Computed values

[r2SCAN+rVV10] amorphous Sb33Ge14Se53 (remark: a learned potential made the glass; this method failed its lab check; its conductivities tend to be low): diffuson thermal conductivity (Allen-Feldman) at 300 K = 0.159 W/(m·K), thermal diffusivity a (T = 300 K) = 0.121 mm²/s